[vdW-DF-C09] BaS3 (space group P-421m), +1.5% biaxial strain in the (001) plane: elastic strain energy = 2.990 meV per atom, mean in-plane normal stress in the tension-positive convention = 1.314 GPa
[PET-OMat-S (machine-learned potential)] GeNb7 (space group No. 139), +3% uniaxial strain along [110], other dimensions held: elastic strain energy = 9.658 meV per atom, uniaxial stress σ (positive in tension) = 5.587 GPa
[PET-MAD-S 1.6+D3(BJ) (machine-learned potential)] stannite CdCu2GeTe4, +1.5% shear strain between [110] and [001]: elastic strain energy = 0.578 meV per atom, shearing stress (τ) = 0.430 GPa
[SevenNet-l3i5 (machine-learned potential)] Ag3CuTi2 (space group No. 187), +0.75% biaxial strain in the (11-20) plane: elastic strain energy = 0.812 meV per atom, mean in-plane normal stress in the tension-positive convention = 1.039 GPa
[MACE-MPA-0 (machine-learned potential)] C3Ge3Si4Sn2 (space group No. 25), +2% biaxial strain in the (010) plane, other dimensions held: elastic strain energy = 9.043 meV per atom, mean in-plane normal stress in the tension-positive convention = 3.907 GPa
[CHGNet 0.3.0+D3(BJ) (machine-learned potential)] ZnTe (zinc telluride), +2.4% uniaxial strain along [110]: elastic strain energy = 0.758 meV per atom, uniaxial stress σ (positive in tension) = 0.337 GPa
[WC] Ga2Te5 (digallium pentatelluride) (space group No. 87), -2.4% biaxial strain in the (001) plane: elastic strain energy = 6.626 meV per atom, mean in-plane normal stress in the tension-positive convention = -1.678 GPa
[PBEsol] Al2CoO8S (space group No. 65), +1.6% biaxial strain in the (001) plane, other dimensions held (remark: doubtful: two programs disagree under PBEsol): elastic strain energy = 5.751 meV per atom
[HSE06] Cd2Fe3Si (space group No. 166), +1.6% biaxial strain in the (0001) plane (remark: doubtful): elastic strain energy = 5.435 meV per atom
[PET-MAD-S 1.6+D3(BJ) (machine-learned potential)] F3Li3MoO3 (space group No. 146), +1% biaxial strain in the (0001) plane: elastic strain energy = 0.956 meV per atom, mean in-plane normal stress in the tension-positive convention = 1.473 GPa
[PBEsol] β-moly disilicide, -2.4% biaxial strain in the (10-10) plane: elastic strain energy = 25.90 meV per atom, mean in-plane normal stress in the tension-positive convention = -13.55 GPa
[LDA] SnS2 (tin(IV) sulfide) (space group No. 166), -1.2% uniaxial strain along [1-100]: elastic strain energy = 1.180 meV per atom, uniaxial stress σ (positive in tension) = -1.419 GPa
[PET-OMat-S (machine-learned potential)] CdZn4Se2Te3 (space group R3m), -2% uniaxial strain along [1-100]: elastic strain energy = 1.884 meV per atom, uniaxial stress σ (positive in tension) = -1.064 GPa
[MACE-MPA-0 (machine-learned potential)] HfNZr2 (space group No. 5), -0.5% uniaxial strain along [100]: elastic strain energy = 0.230 meV per atom, uniaxial stress σ (positive in tension) = -0.823 GPa
[r2SCAN] Mg2ZrPbO6 (space group R3), +2% biaxial strain in the (0001) plane: elastic strain energy = 8.883 meV per atom, mean in-plane normal stress in the tension-positive convention = 6.188 GPa
[PET-OMat-S (machine-learned potential)] PdY3Zn2 (space group No. 123), +1.2% uniaxial strain along [001]: elastic strain energy = 0.734 meV per atom, uniaxial stress σ (positive in tension) = 0.855 GPa
[r2SCAN+D4] Ga3B4P7 (space group I-4m2), -3% biaxial strain in the (100) plane, other dimensions held: elastic strain energy = 29.85 meV per atom, mean in-plane normal stress in the tension-positive convention = -11.38 GPa
[r2SCAN] Na3InI2Cl4 (space group P-1), +1% biaxial strain in the (001) plane: elastic strain energy = 0.549 meV per atom, mean in-plane normal stress in the tension-positive convention = 0.295 GPa
[MEAM (force field)] fcc Ir (space group Fm-3m), -0.8% biaxial strain in the (111) plane: elastic strain energy = 4.811 meV per atom, mean in-plane normal stress in the tension-positive convention = -6.953 GPa
[PET-OMat-S (machine-learned potential)] AlAsIn2P2 (space group No. 156), +1% biaxial strain in the (0001) plane, other dimensions held: elastic strain energy = 2.385 meV per atom, mean in-plane normal stress in the tension-positive convention = 1.455 GPa
[PBEsol] chalcopyrite copper aluminum telluride, -2.4% biaxial strain in the (001) plane, other dimensions held: elastic strain energy = 12.97 meV per atom, mean in-plane normal stress in the tension-positive convention = -3.409 GPa
[PBEsol] Pb4Se3SnTe2 (space group No. 107), +2% biaxial strain in the (001) plane, other dimensions held: elastic strain energy = 9.545 meV per atom, mean in-plane normal stress in the tension-positive convention = 2.425 GPa
[rVV10] ordered InSe0.75S0.25 (space group No. 160), +0.5% uniaxial strain along [11-20]: elastic strain energy = 0.119 meV per atom, uniaxial stress σ (positive in tension) = 0.245 GPa
[r2SCAN+D3(BJ)] AgAuCl4 (silver tetrachloroaurate) (space group No. 15), +2% biaxial strain in the (001) plane, other dimensions held: elastic strain energy = 2.016 meV per atom, mean in-plane normal stress in the tension-positive convention = 0.616 GPa